We ran AM05 on Sc3InN4 [P-43m] and found that its unit cell volume (8 atoms) is 117.1 Å³.
When Bi₂AlGa [P3m1] is calculated with DFT (PBEsol), the unit-cell volume is 127.4 Å³, the number of atoms in the cell is 4 and the volume per atom is 31.85 Å³.
When Cu3HfO5 [P21] is calculated with DFT (r2SCAN), the unit cell volume (72 atoms) is 773.3 Å³.
When SnInAg₆ [P6̄m2] is calculated with DFT (PBEsol), the volume of the unit cell is 143.7 Å³, the number of atoms in the cell is 8 and the volume per atom is 17.96 Å³.
We ran PBE+U on Co₃Cd₃B₄O₁₂ [R3] and found that its unit cell volume (hexagonal axes, Z = 3) is 809.2 Å³.
When Ti2SiO6 [C222] is calculated with hybrid DFT (HSE06), the cell volume V is 314.8 Å³ and the number of atoms in the cell is 18.
When CuNiBa₂ [R3m] is calculated with r2SCAN+rVV10, the cell volume (hexagonal axes, Z = 3) is 399.4 Å³.
We ran hybrid DFT (HSE06) on InAu₄Ni [P4/mmm] and found that its unit cell volume is 102.2 Å³ and its number of atoms in the cell is 6.
When ZrBrCl₂ [Pmmn] is calculated with r2SCAN+rVV10, the conventional cell volume (Z = 4) is 447.2 Å³.
We ran HISS on BaTiSe₃ (barium titanium selenide) [P4mm] and found that its unit cell volume is 128.7 Å³, its number of formula units Z is 1 and its volume per atom is 25.75 Å³.
We ran DFT (r2SCAN) on Ga₃Lu [I4/mmm] and found that its unit cell volume (Z = 2) is 148.2 Å³ and its volume per atom is 18.52 Å³.
When Cu₂AgAsS₄ [Pmn2₁] is calculated with r2SCAN+rVV10, the volume of the conventional unit cell is 307.0 Å³ and the number of atoms in the cell is 16.
When Zn₂MgTe₃ [Imm2] is calculated with DFT (PBEsol), the volume of the unit cell is 356.4 Å³, the number of atoms in the cell is 12 and the volume per atom is 29.70 Å³.
When CdGa4Sb4S [R3m] is calculated with r2SCAN+rVV10, the unit-cell volume (hexagonal axes) is 834.3 Å³ and the number of atoms in the cell is 30.
When Ir₂ZrSi₂ [I4/mmm] is calculated with DFT (LDA), the unit cell volume is 150.4 Å³ and the number of formula units Z is 2.
We ran r2SCAN+rVV10 on TiSe₅ [Cmcm] and found that its volume of the unit cell (Z = 4) is 585.4 Å³.